Task: estimate the r2SCAN+D3(BJ) result for NaRa2O6Cl (space group Fm-3m) (remark: doubtful).
Answer: hole mass (harmonic mean over directions) 3.230 m_e

Q: What does r²SCAN give for CuTa2O6 (space group P-421m) (remark: doubtful)?
A: The hole mass (harmonic mean over directions) is 3.334 m_e.

Q: What does r²SCAN give for magnesium tantalum nitride (Mg2TaN3) (space group C2/c)?
A: The hole mass (harmonic mean over directions) is 0.615 m_e.

Q: What does rVV10 give for C4H12Ge (space group Pnma)?
A: The hole mass (harmonic mean over directions) is 2.307 m_e.

Q: What does r²SCAN give for calcium magnesium aluminum nitride (CaMg2Al2N4) (space group Cm)?
A: The hole mass (harmonic mean over directions) is 1.130 m_e.

Q: What does r²SCAN give for NaLiV2Se3S (space group C2/m)?
A: The hole mass (harmonic mean over directions) is 1.200 m_e.

Task: estimate the AM05 result for calcium silicon nitride (space group P4/nmm) (remark: doubtful: the gap is so narrow that the bands may be inverted).
Answer: hole mass (harmonic mean over directions) 0.805 m_e

Q: What does r²SCAN give for Sn4GeSi3 (space group Cm)?
A: The hole mass (harmonic mean over directions) is 0.077 m_e, the highest zone-centre vibration of the computed cell is 349.2 cm⁻¹ and the energy of mixing from Ge5Si3 and Sn5Si3 in the Cm structure is 8.785 meV/atom.

Task: estimate the PBEsol result for magnesium cadmium zinc sulfide (MgCd2Zn3S6) (space group P3m1).
Answer: hole mass (harmonic mean over directions) 0.505 m_e, shear modulus (Hill average) 23.35 GPa, Young's modulus (Hill average) 62.73 GPa, elastic constant C11 96.95 GPa and elastic constant C12 51.69 GPa

Task: estimate the vdW-DF-cx result for copper nickel zirconium oxide (Cu2NiZrO4) (space group P2/m).
Answer: hole mass (harmonic mean over directions) 1.184 m_e and largest spin moment on one atom 1.498 μB

Task: estimate the rev-vdW-DF2 result for Sc4Sb2Se9 (space group Cm).
Answer: hole mass (harmonic mean over directions) 0.916 m_e

Task: estimate the r²SCAN result for potassium platinum telluride (K2PtTe2) (space group Cmc21) (remark: doubtful).
Answer: hole mass (harmonic mean over directions) 1.674 m_e

Task: estimate the LDA result for lead carbonate (space group Pmmn) (remark: doubtful).
Answer: hole mass (harmonic mean over directions) 2.442 m_e

Task: estimate the BLYP+D3(BJ) result for SeO2Cl2 (space group Fdd2) (under 2 GPa) (remark: doubtful: it relaxed to a cell whose proportions differ from the given one's by over 8%).
Answer: hole mass (harmonic mean over directions) 3.661 m_e

Task: estimate the GFN1-xTB (tight binding) result for a sheet of tungsten molybdenum sulfide (WMo2S6) (in-plane strain: +4.5%, biaxial).
Answer: hole mass (harmonic mean over directions) 0.966 m_e, energy relative to the unstrained cell 41.77 meV/atom and mean in-plane stress, positive in tension 4.496 N/m

Q: What does PBEsol give for indium gallium aluminum arsenide (InGa2AlAs4) (space group I-4)?
A: The hole mass (harmonic mean over directions) is 0.091 m_e, the shear modulus (Hill average) is 37.09 GPa, the Young's modulus (Hill average) is 93.80 GPa, the elastic constant C11 is 100.7 GPa and the elastic constant C12 is 49.55 GPa.

Q: What does PBEsol give for potassium iridium selenide (KIrSe2) (space group P-3m1)?
A: The hole mass (harmonic mean over directions) is 0.896 m_e, the shear modulus (Hill average) is 34.37 GPa, the Young's modulus (Hill average) is 87.23 GPa, the elastic constant C11 is 134.8 GPa and the elastic constant C12 is 47.22 GPa.

Q: What does SG4 give for Tl2SiS3 (space group C2/m)?
A: The hole mass (harmonic mean over directions) is 0.584 m_e.

Q: What does LDA give for C10H8BrNO2S (space group P-1) (remark: doubtful)?
A: The hole mass (harmonic mean over directions) is 2.922 m_e.

Q: What does GAM give for Hf2Se5S (space group Pm)?
A: The hole mass (harmonic mean over directions) is 0.417 m_e.

Q: What does r²SCAN give for barium cadmium antimonide (Ba2CdSb2) (space group Cmc21)?
A: The hole mass (harmonic mean over directions) is 0.280 m_e.

Task: estimate the PBEsol result for InAl4P4As (space group R3m).
Answer: hole mass (harmonic mean over directions) 0.331 m_e, shear modulus (Hill average) 41.12 GPa, Young's modulus (Hill average) 105.2 GPa, elastic constant C11 141.9 GPa and elastic constant C12 51.95 GPa

Task: estimate the OFR2 result for wurtzite CdSe (space group P63mc) (+1.2% uniaxial strain along [1-100]).
Answer: hole mass (harmonic mean over directions) 0.228 m_e, energy relative to the unstrained cell 0.387 meV/atom and uniaxial stress, positive in tension 0.489 GPa
In experiments on unstrained CdSe (P63mc), the hole mass is 0.6 m_e (density-of-states).

Q: What does PBEsol give for Cu2HgZrS2Te2 (space group C2) (remark: doubtful: the gap is so narrow that the bands may be inverted)?
A: The hole mass (harmonic mean over directions) is 0.519 m_e.